Simulation summary

| crystal | space group | system | theory | remark | result |
|---|---|---|---|---|---|
| tetragonal WMn2Ge | P4/mmm, tetragonal | biaxially strained by +2.25% in the (001) plane | PBEsol | doubtful: two programs disagree under PBEsol | refractive index n (λ = 589 nm) 3.534; extinction coefficient k at 589 nm 3.985 |
| monoclinic Ti19V4O48 | C2/m, monoclinic | - | r2SCAN+U | - | net magnetic moment μ 0.00 μB per atom |
| Mo0.95Zr0.05Se2 | R3m | random alloy | r2SCAN+rVV10 | - | ΔH_mix 15.1 meV/atom; symmetric Margules parameter W 0.952 eV per shared site; net spin moment ms 0.00 μB per atom; density 6.77 g/cm^3; relative excess volume V^E/V_Vegard -0.7 % |
| rhombohedral Rh4Sb3Te5 | R3, rhombohedral | - | r²SCAN | - | mean Rh Bader volume 18.5 Å³; mean Sb Bader volume 22.8 Å³; mean Te Bader volume 25.4 Å³ |
| orthorhombic LuSc3CS3 | Amm2, orthorhombic | - | r²SCAN | - | V/N 17.1 Å^3/atom |
| GdCuO3 | R-3c | - | r2SCAN and HSE06 | - | high-frequency dielectric constant ε∞ 9.44; ionic dielectric constant 26.2; optical refractive index 3.07; birefringence 0.186; optical reflectivity at photon energies below Eg 0.259; clamped-ion polarisability 9.54 Å³ per formula unit |
| TaGe2 | P6222 | at 600 K | r²SCAN | - | median mean free path Λ of thermal energy carriers 21 nm; median speed of heat-carrying phonons 2.8 km/s; median relaxation time τ of the heat carriers 7.6 ps |
| rhombohedral Na3CoCr3O8 | R-3m, rhombohedral | - | HSE06 | - | largest sphere-integrated Cr moment magnitude 2.45 Bohr magnetons; largest sphere-integrated Co moment magnitude 1.17 Bohr magnetons |
| tetragonal Y3Ni4B4N3 | I4/mmm, tetragonal | - | r²SCAN | - | G 110 GPa; modulus of elasticity in tension 278 GPa; ν 0.27; density 6.35 g/cm^3; inverse volume compressibility 199 GPa; universal anisotropy factor AU 0.36 |
| BaGeSe3 | Cmce | - | r2SCAN+rVV10 | - | average QTAIM charge of Ba 1.48 e; average QTAIM charge of Ge 1.02 e; average QTAIM charge of Se -0.83 e |
| monoclinic In4(P2S6)3 | P21/c, monoclinic | (10-1)-oriented surface, terminated by S (out of In2P2S6), with PS3 (out of InP2S6), InPS3 (out of InP2S6), In2P2S5 (out of In2P2S6) and InP2S6 beneath, from the bulk band edges | r2SCAN+rVV10 | - | E_vac − E_CBM 4.68 eV |
| monoclinic PbZnP2O7 | P21/c, monoclinic | - | r²SCAN | - | mean Pb Bader volume 20.9 Å³; mean Zn Bader volume 10.0 Å³; mean P Bader volume 2.8 Å³; mean O Bader volume 15.0 Å³ |